First-principles data

Task: estimate the SevenNet-l3i5+D3(BJ) (machine-learned potential) result for ordered LiTa0.5Nb0.5O3 in R3.
Answer: enthalpy of mixing ΔH_mix from the R3c end members LiNbO3 and LiTaO3 2.381 meV per atom